r²SCAN with HSE06 band edges predicts that the Al(Mg) defect in Mg2ZnS3 (No. 9) (Wyckoff 4a (0, 0.08, 0), at the chemical potential limit that most favors the defect) has a formation energy at the VBM for charge state +1 of -2.55 eV and a formation energy at the VBM for charge state -1 of 5.20 eV. r²SCAN with HSE06 band edges predicts that the Ge(i) defect in Mg6GeO8 (No. 225) (defect formation energy minimized over growth conditions) (remark: further charges may be stable) has a formation energy at the VBM for charge state +4 of -10.32 eV, a formation energy at the VBM for charge state +2 of -3.73 eV, a formation energy at the VBM for charge state +1 of 1.63 eV and a formation energy at the VBM for charge state 0 of 6.75 eV. r²SCAN+rVV10 with HSE06 band edges predicts that the Mg(Al) defect in AlICl6 (No. 4) (μ_i fixed by the host's decomposition phases) has a formation energy at the VBM for charge state +1 of 0.65 eV, a formation energy at the VBM for charge state 0 of 0.82 eV and a formation energy at the VBM for charge state -1 of 2.40 eV. r²SCAN with HSE06 band edges predicts that the Mg(Pr) defect in Pr2(HPO3)3·H2O (No. 14) (4e site (0.32, 0.08, 0.27), in equilibrium with the decomposition products of the host) (remark: further charges may be stable) has a formation energy at the VBM for charge state +1 of 4.14 eV, a formation energy at the VBM for charge state 0 of 3.35 eV and a formation energy at the VBM for charge state -1 of 5.10 eV. r²SCAN with HSE06 band edges predicts that the S(O) defect in TeO2 (No. 43) (defect formation energy minimized over growth conditions) (remark: further charges may be stable) has a formation energy at the VBM for charge state +4 of -3.92 eV, a formation energy at the VBM for charge state +2 of -0.29 eV, a formation energy at the VBM for charge state +1 of 1.32 eV and a formation energy at the VBM for charge state 0 of 2.15 eV. r²SCAN with HSE06 band edges gives the Li(Mg) defect in ordered Mg0.5Hg0.5O (No. 166) (μ_i fixed by the host's decomposition phases) (remark: further charges may be stable) a formation energy at the VBM for charge state 0 of 2.34 eV and a formation energy at the VBM for charge state -1 of 3.10 eV. r²SCAN with HSE06 band edges predicts that the Ga(Al) defect in SrGaAlS4 (No. 125) (defect formation energy minimized over growth conditions) has a formation energy at the VBM for charge state +1 of -0.08 eV and a formation energy at the VBM for charge state 0 of 0.03 eV. r²SCAN+rVV10 with HSE06 band edges gives the F(Te) defect in Bi2TeS2 (No. 160) (defect formation energy minimized over growth conditions) a formation energy at the VBM for charge state +1 of -0.18 eV, a formation energy at the VBM for charge state 0 of 0.98 eV and a formation energy at the VBM for charge state -1 of 2.35 eV. r²SCAN with HSE06 band edges predicts that the Fe(Sc) defect in ScAlTeO6 (No. 163) (defect formation energy minimized over growth conditions) has a formation energy at the VBM for charge state +3 of 0.34 eV, a formation energy at the VBM for charge state +2 of -0.49 eV, a formation energy at the VBM for charge state 0 of 0.74 eV, a formation energy at the VBM for charge state -1 of 4.16 eV and a formation energy at the VBM for charge state -3 of 13.10 eV. r²SCAN with HSE06 band edges predicts that Sr vacancy in SrIn2O4 (Pnma) (in the growth that favours it most) (remark: further charges may be stable) has a formation energy at the VBM for charge state +3 of 1.20 eV, a formation energy at the VBM for charge state +2 of 1.82 eV, a formation energy at the VBM for charge state 0 of 3.20 eV, a formation energy at the VBM for charge state -1 of 4.25 eV and a formation energy at the VBM for charge state -2 of 5.43 eV. r²SCAN+rVV10 with HSE06 band edges predicts that interstitial Ti in rhombohedral Sb2Te3 (R-3m) (in the growth that favours it most) (remark: further charges may be stable) has a formation energy at the VBM for charge state +4 of 1.68 eV, a formation energy at the VBM for charge state +3 of 1.48 eV, a formation energy at the VBM for charge state +2 of 1.60 eV and a formation energy at the VBM for charge state +1 of 2.01 eV. r²SCAN+rVV10 with HSE06 band edges gives F on Se's site in MgZnSe2 (R3m) (site 3a at 0 0 0.62, in the growth that favours it most) (remark: further charges may be stable) a formation energy at the VBM for charge state +1 of -0.41 eV, a formation energy at the VBM for charge state 0 of 2.12 eV and a formation energy at the VBM for charge state -1 of 4.48 eV. r²SCAN with HSE06 band edges predicts that Cl on O's site in Li2W2O7 (P-1) (site 2i at 0.08 0.71 0.87, in the growth that favours it most) (remark: further charges may be stable) has a formation energy at the VBM for charge state 0 of 1.58 eV. r²SCAN+rVV10 with HSE06 band edges gives the S(Se) defect in 3R-MoSeS (defect formation energy minimized over growth conditions) a formation energy at the VBM for charge state 0 of -0.05 eV. r²SCAN with HSE06 band edges gives the V(O) defect in monoclinic Ba2BiSbO6 (Wyckoff position 4i (0.27, 0, 0.21), at the chemical potential limit that most favours the defect) a formation energy at the VBM for charge state +2 of -1.55 eV, a formation energy at the VBM for charge state +1 of 0.06 eV, a formation energy at the VBM for charge state 0 of 1.38 eV, a formation energy at the VBM for charge state -1 of 4.06 eV and a formation energy at the VBM for charge state -2 of 6.80 eV. r²SCAN with HSE06 band edges gives the Tl(Pb) defect in PbTi3O7 (No. 11) (defect formation energy minimized over growth conditions) a formation energy at the VBM for charge state +1 of -0.54 eV, a formation energy at the VBM for charge state 0 of 0.94 eV and a formation energy at the VBM for charge state -1 of 2.11 eV. r²SCAN with HSE06 band edges gives the C(Sn) defect in half-Heusler HfNiSn (No. 216) (defect formation energy minimized over growth conditions) a formation energy at the VBM for charge state +2 of 5.65 eV, a formation energy at the VBM for charge state +1 of 5.35 eV and a formation energy at the VBM for charge state 0 of 5.16 eV. r²SCAN with HSE06 band edges gives the Br(S) defect in PbFCl-type NdSF (defect formation energy minimized over growth conditions) (remark: further charges may be stable) a formation energy at the VBM for charge state +1 of -2.22 eV and a formation energy at the VBM for charge state 0 of -0.09 eV. r²SCAN with HSE06 band edges gives the In(Si) defect in NaSi (No. 15) (Wyckoff position 8f (0.06, 0.2, 0.69), at the chemical potential limit most favorable to the defect) a formation energy at the VBM for charge state -1 of 1.77 eV. r²SCAN with HSE06 band edges predicts that Ni on V's site in Bi4V2O11 (P-1) (in the growth that favours it most) has a formation energy at the VBM for charge state +2 of 0.59 eV, a formation energy at the VBM for charge state 0 of 2.29 eV, a formation energy at the VBM for charge state -1 of 3.96 eV, a formation energy at the VBM for charge state -2 of 4.91 eV and a formation energy at the VBM for charge state -3 of 6.76 eV. r²SCAN with HSE06 band edges predicts that the Fe(Si) defect in sinoite (Si2ON2) (defect formation energy minimized over growth conditions) has a formation energy at the VBM for charge state +2 of 3.11 eV, a formation energy at the VBM for charge state +1 of 3.08 eV, a formation energy at the VBM for charge state 0 of 3.91 eV, a formation energy at the VBM for charge state -1 of 5.63 eV and a formation energy at the VBM for charge state -2 of 10.62 eV. r²SCAN+rVV10 with HSE06 band edges gives the S(N) defect in FeOCl-type TiNBr (μ_i fixed by the host's decomposition phases) (remark: further charges may be stable) a formation energy at the VBM for charge state 0 of 1.26 eV. r²SCAN with HSE06 band edges gives Mn on As's site in As2O5 (P212121) (site 4a at 0.12 0.03 0.28, in equilibrium with the phases into which the crystal would decompose) a formation energy at the VBM for charge state 0 of 2.20 eV, a formation energy at the VBM for charge state -1 of 5.14 eV and a formation energy at the VBM for charge state -2 of 8.98 eV. r²SCAN with HSE06 band edges gives the La(Sr) defect in SrZr(PO4)2 (No. 2) (defect formation energy minimized over growth conditions) (remark: further charges may be stable) a formation energy at the VBM for charge state +1 of -3.34 eV and a formation energy at the VBM for charge state 0 of 1.37 eV.